PCl3 [P63] by r2SCAN+D4 -> unit-cell volume 238.3 Å³, number of atoms in the cell 8, volume per atom 29.79 Å³
Co3Ni2Pt intermetallic [C2] by r2SCAN -> volume of the conventional unit cell (Z = 4) 277.7 Å³
Mg2Si3O8 [C2/m] by PBEsol -> volume of the unit cell (Z = 2) 236.4 Å³
lithium magnesium titanium oxide (Li2MgTiO4) [I4/mmm] by r2SCAN -> unit cell volume 137.1 Å³, number of atoms in the cell 16
manganese [Im-3m] by MACE-MPA-0 (machine-learned potential) -> volume of the unit cell 21.98 Å³, number of atoms in the cell 2
manganese diphosphide [C2/m] by r2SCAN -> unit cell volume 150.5 Å³, number of formula units Z 4
Hf2MoGa2 intermetallic [P4/mbm] by PET-OMAD-S (machine-learned potential) -> unit cell volume 172.7 Å³, number of formula units Z 2
GeAs2O7 [P21/c] by r2SCAN+rVV10 -> cell volume (40 atoms) 524.0 Å³
magnesium telluride [R-3m] by r2SCAN -> unit cell volume (hexagonal axes) 473.8 Å³, number of formula units Z 9
LaZn10Al2 [Fmmm] by r2SCAN -> volume of the conventional unit cell 836.7 Å³, number of formula units Z 4
tantalum silicide (TaSi) [P-6m2] by r2SCAN -> cell volume 31.70 Å³, number of formula units Z 1, volume per atom 15.85 Å³
Mn3MgSTe3 [C2] by HISS (remark: doubtful) -> conventional cell volume 478.8 Å³, number of formula units Z 2
BiNi2AlO6 [R3] by r2SCAN+U+rVV10 -> volume of the conventional unit cell (hexagonal axes) 312.6 Å³, number of atoms in the cell 30
TiVAl6 intermetallic [P4/mmm] by r2SCAN-L -> unit cell volume (Z = 1) 119.1 Å³
sodium metaborate [R-3c] by MS2 -> volume of the conventional unit cell (hexagonal axes, 72 atoms) 772.6 Å³
actinium magnesium tin hydride (AcMgSnH) [P4/nmm] by r2SCAN -> unit cell volume 184.1 Å³, number of formula units Z 2, volume per atom 23.01 Å³